Al2NbTi (space group No. 119) / DFT-r2SCAN / wavenumber of the lowest-lying optical phonon at the Brillouin zone centre (negative if imaginary) 178.5 cm-1
Cu3Ni3Co8 (space group No. 123) / PBEsol+DMFT at 600 K with a fixed double counting, paramagnetic / DMFT bandgap Eg in the PM phase 0.0 eV / DMFT mass enhancement 1/Z 2.2 / DMFT electronic specific heat coefficient per formula unit 156.7 mJ/(mol K²) / maximum DMFT instantaneous local moment √⟨m_z²⟩ 1.64 Bohr magnetons / largest long-lived local moment along one axis in paramagnetic DMFT 0.9 Bohr magnetons
SiI2Br (space group No. 12) / r2SCAN+D4 / net magnetic moment μ 0.00 Bohr magnetons per atom
SnGe2O6 (space group No. 162) / DFT-HSE06 / E_form -1.67 eV atom⁻¹
Ni4KSe3 (space group No. 123) / DFT-r2SCAN / net magnetic moment μ 0.04 Bohr magnetons per atom
D022 Al3Ta, -3.6% biaxial strain in the (110) plane / PET-OMAD-S (machine-learned potential) (remark: without LO-TO splitting) / top zone-centre optical mode 418 cm-1
ScInN2 (space group P2/m) / DFT-PBEsol / conduction-band effective mass 0.43 mₑ
rock-salt BaSe (space group Fm-3m) / GLLB-SC / calculated VBM–CBM gap 3.91 eV [experimental value: band gap 3.7 eV]
RbBaBiF6 (space group P-6) / DFT-r2SCAN / net magnetic moment μ 0.00 Bohr magnetons per atom
Pb2EuCaLi4 (space group No. 123) / DFT-r2SCAN / shear modulus 25.7 GPa / tensile modulus 61 GPa
BaMn2O9P2 (space group No. 5) / r2SCAN+U / crystallographic density Dx 4.03 g/cm³
WTe2, ultrathin sheet / WC (remark: doubtful: it includes the strain energy of another functional's geometry) / E_form -0.07 eV atom⁻¹